{"compound": "monoclinic ZrO₂", "system": "Y-Mg pair (Y_Zr–Mg_Zr)", "method": "HSE", "remark": "the host may rearrange around Mg_Zr(+1)", "binding energy (positive if they attract) (Mg_Zr(+1) + Y_Zr(-1) → Mg_Zr–Y_Zr(0)) [eV]": 0.64}
{"compound": "monoclinic HfO₂", "space_group": "P2₁/c, monoclinic", "system": "W-C pair (W_Hf–C_O)", "method": "r²SCAN", "remark": "C_O–W_Hf can rearrange into a lower defect", "binding energy (positive if they attract) (C_O(+1) + W_Hf(+1) → C_O–W_Hf(+2)) [eV]": 1.78, "binding energy (positive if they attract) (C_O(-1) + W_Hf(+1) → C_O–W_Hf(0)) [eV]": 3.23, "binding energy (positive if they attract) (C_O(-2) + W_Hf(+1) → C_O–W_Hf(-1)) [eV]": 1.96, "binding energy (positive if they attract) (C_O(-2) + W_Hf(0) → C_O–W_Hf(-2)) [eV]": 0.52, "binding energy (positive if they attract) (C_O(-2) + W_Hf(-1) → C_O–W_Hf(-3)) [eV]": -0.09}
{"compound": "h-BN", "space_group": "P6₃/mmc, hexagonal", "system": "H-H pair (Hᵢ–Hᵢ)", "method": "HSE", "binding energy (positive if they attract) (H_i(-1) + H_i(+1) → H_i–H_i(0)) [eV]": 2.90, "binding energy (positive if they attract) (H_i(-1) + H_i(-1) → H_i–H_i(-2)) [eV]": -0.77}
{"compound": "α-Al₂O₃", "system": "vacancy-C pair (V_Al–C_Al)", "method": "PBE0", "remark": "the host may rearrange around v_Al(+1); v_Al can rearrange into a lower defect", "binding energy (positive if they attract) (C_Al(+1) + v_Al(+1) → C_Al–v_Al(+2)) [eV]": 1.21}
{"compound": "4H-SiC", "system": "Mg-Be pair (Mg_Si–Be_Si)", "method": "r²SCAN", "binding energy (positive if they attract) (Be_Si(0) + Mg_Si(0) → Be_Si–Mg_Si(0)) [eV]": 0.58, "binding energy (positive if they attract) (Be_Si(-1) + Mg_Si(0) → Be_Si–Mg_Si(-1)) [eV]": 0.35, "binding energy (positive if they attract) (Be_Si(-1) + Mg_Si(-1) → Be_Si–Mg_Si(-2)) [eV]": -0.03, "binding energy (positive if they attract) (Be_Si(-2) + Mg_Si(-1) → Be_Si–Mg_Si(-3)) [eV]": -0.43}
{"compound": "diamond cubic Si", "system": "O-S pair (Oᵢ–S_Si)", "method": "r²SCAN", "binding energy (positive if they attract) (S_Si(+2) + O_i(0) → S_Si–O_i(+2)) [eV]": 0.43, "binding energy (positive if they attract) (S_Si(+1) + O_i(0) → S_Si–O_i(+1)) [eV]": 0.46, "binding energy (positive if they attract) (S_Si(0) + O_i(0) → S_Si–O_i(0)) [eV]": 0.41}
{"compound": "cubic GaAs", "system": "vacancy-C pair (V_As–C_As)", "method": "HSE", "remark": "v_As can rearrange into a lower defect", "binding energy (positive if they attract) (C_As(-1) + v_As(+3) → C_As–v_As(+2)) [eV]": 0.95, "binding energy (positive if they attract) (C_As(-1) + v_As(+1) → C_As–v_As(0)) [eV]": 0.52, "binding energy (positive if they attract) (C_As(-1) + v_As(-1) → C_As–v_As(-2)) [eV]": -0.17}
{"compound": "tetragonal rutile SnO₂", "system": "Ta-F pair (Ta_Sn–F_O)", "method": "HSE", "binding energy (positive if they attract) (Fermi level at the valence band's top) [eV]": -0.37, "binding energy (positive if they attract) (Fermi level at mid-gap) [eV]": -0.37, "binding energy (positive if they attract) (Fermi level at the conduction band's bottom) [eV]": -0.37, "binding energy (positive if they attract) (between neutral defects) [eV]": -0.37}
{"compound": "ordered Hf₀.₅Zr₀.₅O₂", "space_group": "Pc, monoclinic", "system": "La-Ga pair (La_Hf–Ga_Hf), chemically ordered alloy", "method": "r²SCAN", "remark": "the host may rearrange around Ga_Hf–La_Hf(+1); a lower state of Ga_Hf–La_Hf(+1) may be missing; the host may rearrange around La_Hf(+1)", "binding energy (positive if they attract) (Ga_Hf(0) + La_Hf(+1) → Ga_Hf–La_Hf(+1)) [eV]": 1.23}
{"compound": "wurtzite ZnO", "system": "S-Al pair (S_O–Al_Zn)", "method": "HSE", "remark": "the host may rearrange around S_O(+2)", "binding energy (positive if they attract) (Fermi level at the valence band's top) [eV]": -0.67}
{"compound": "sinoite (Si₂N₂O)", "system": "vacancy-vacancy pair (V_Si–V_O)", "method": "PBE0", "remark": "v_Si can rearrange into a lower defect", "binding energy (positive if they attract) (v_O(0) + v_Si(0) → v_O–v_Si(0)) [eV]": 3.10, "binding energy (positive if they attract) (v_O(0) + v_Si(-1) → v_O–v_Si(-1)) [eV]": 3.67}
{"compound": "low quartz (SiO₂)", "system": "vacancy-As pair (V_Si–As_Si)", "method": "PBE0", "remark": "As_Si–v_Si(+1) may not be converged", "binding energy (positive if they attract) (As_Si(+1) + v_Si(0) → As_Si–v_Si(+1)) [eV]": 0.89}
{"compound": "zinc blende InP", "system": "vacancy-Se pair (V_P–Se_P)", "method": "HSE", "binding energy (positive if they attract) (Fermi level at the valence band's top) [eV]": -0.65, "binding energy (positive if they attract) (Fermi level at mid-gap) [eV]": -0.08}
{"compound": "C-type Sc₂O₃", "system": "Zr-N pair (Zr_Sc–N_O)", "method": "PBE0", "remark": "N_O–Zr_Sc(+5) has rearranged away from the named sites; N_O–Zr_Sc(+5) may not be converged", "binding energy (positive if they attract) (N_O(+4) + Zr_Sc(+1) → N_O–Zr_Sc(+5)) [eV]": -1.20}
{"compound": "α-SnO", "system": "vacancy-vacancy pair (V_O–V_O)", "method": "HSE", "binding energy (positive if they attract) (Fermi level at the valence band's top) [eV]": -0.02, "binding energy (positive if they attract) (Fermi level at mid-gap) [eV]": 0.57, "binding energy (positive if they attract) (Fermi level at the conduction band's bottom) [eV]": 0.57, "binding energy (positive if they attract) (between neutral defects) [eV]": 0.57}
{"compound": "bixbyite In2O3", "space_group": "Ia-3", "system": "vacancy of O next to interstitial H", "method": "PBE0", "binding energy (positive if they attract) (v_O(+2) + H_i(+1) → v_O–H_i(+3)) [eV]": -0.54}